Calculated properties

[PBE0] wurtzite lithium fluoride: unit cell volume (4 atoms) = 39.96 Å³
[PBEsol] zirconium disulfide (space group No. 137): volume of the unit cell = 120.1 Å³, number of atoms in the cell = 6
[MACE-MPA-0 (machine-learned potential)] ThCr2Si2-type As2BaNi2: cell volume V = 202.0 Å³, number of atoms in the cell = 10
[r2SCAN+U] GeMnO5Ti (space group No. 62): cell volume V = 396.8 Å³, number of formula units Z = 4
[LAK] ordered Si0.5Sn0.25Ge0.25 (space group No. 9): volume of the unit cell (16 atoms) = 398.2 Å³
[r2SCAN] CrNi3 (space group I4/mmm): conventional cell volume = 87.36 Å³, number of atoms in the cell = 8, volume per atom = 10.92 Å³
[r2SCAN] Co9Cu2Ni6Y2 (space group No. 12): unit cell volume = 478.0 Å³, number of formula units Z = 2
[r2SCAN] plutonium(III) oxysulfide (space group No. 164): unit-cell volume (5 atoms) = 88.64 Å³, volume per atom = 17.73 Å³
[BLYP+D3(BJ)] trigonal magnesium bismuthide: unit cell volume = 134.2 Å³, number of formula units Z = 1, volume per atom = 26.84 Å³
[MS0] PdSi2 (space group No. 225): unit-cell volume = 190.8 Å³, number of atoms in the cell = 12
[r2SCAN+D3(BJ)] PtSnTe6Ti (space group No. 156): cell volume V (9 atoms) = 255.8 Å³, volume per atom = 28.42 Å³
[r2SCAN+U] Ca14H2O39Ti13 (space group No. 6): volume of the conventional unit cell = 788.8 Å³, number of atoms in the cell = 68, volume per atom = 11.60 Å³
[HSE06] Ag4InSbSn2 (space group No. 139): unit cell volume = 383.2 Å³, number of formula units Z = 2
[r2SCAN] PtAu (space group P-3m1): volume of the conventional unit cell = 65.60 Å³, number of atoms in the cell = 4, volume per atom = 16.40 Å³
[r2SCAN] Pb5Sn4Te10 (space group No. 83): unit cell volume = 648.7 Å³, number of formula units Z = 1
[PBEsol] As3PY4 (space group No. 221) (remark: doubtful): volume of the conventional unit cell = 186.5 Å³, number of formula units Z = 1
[rigid-ion Morse (force field)] Fe2O3 (space group R-3c): unit-cell volume (hexagonal axes, 30 atoms) = 285.2 Å³, volume per atom = 9.506 Å³
[r2SCAN] RaSrTi2O6 (space group Cmc21): unit cell volume (Z = 4) = 577.2 Å³
[r2SCAN+rVV10] C8H3Cl3N2O2 (space group No. 2): unit cell volume = 461.5 Å³, number of formula units Z = 2
[PBEsol] SrZrSi2O7 (space group C2): volume of the unit cell (22 atoms) = 283.0 Å³, volume per atom = 12.86 Å³
[r2SCAN] C2CaN2Pt (space group No. 71): volume of the conventional unit cell (Z = 2) = 204.5 Å³
[PBEsol] anatase titanium dioxide: unit cell volume = 136.2 Å³, number of atoms in the cell = 12
[PBEsol] InPdRhY (space group No. 216): unit-cell volume (Z = 4) = 290.8 Å³
[r2SCAN+rVV10] Br4Nb3Se8 (space group No. 12): unit-cell volume (60 atoms) = 1665 Å³